At the r²SCAN level, Ag2O7Se2 (space group P21/c) shows a hole mass mh at 5 degrees from [101] of 1.3 mₑ, a b-axis hole effective mass of 2.5 mₑ and a hole mass mh at 14 degrees from [10−1] of 18 mₑ.
At the r2SCAN+rVV10 level, C8H4F3N (space group P21/c) shows an a-axis hole effective mass of 1.3 mₑ and a b-axis hole effective mass of 18 mₑ.
At the r2SCAN+rVV10 level, Br4SnYb (space group P2/m) shows a b-axis hole effective mass of 15 mₑ.
According to r²SCAN, Be2CaP2 (space group P-3m1) has a m* of holes parallel to the (001) plane of 0.29 mₑ and a hole effective mass along the c axis of 0.63 mₑ.
At the r2SCAN+rVV10 level, Br3H4MgN (space group P63) shows a m* of holes parallel to the (001) plane of 2.7 mₑ and a hole effective mass along the c axis of 3.3 mₑ.
At the r2SCAN+rVV10 level, Br6CdRbRu (space group C2) shows an effective mass of holes at 2° to the c-axis of 4.4 mₑ, a b-axis hole effective mass of 11 mₑ and a hole effective mass at 2° from the a* axis of 14 mₑ.
According to r²SCAN, K3YIr2O9 (space group P63/mmc) has a m* of holes parallel to the (001) plane of 4.4 mₑ and a hole effective mass along the c axis of 1.3 mₑ.
At the r2SCAN+rVV10 level, F2Ra2Te (space group I4/mmm) shows a m* of holes parallel to the (001) plane of 0.59 mₑ.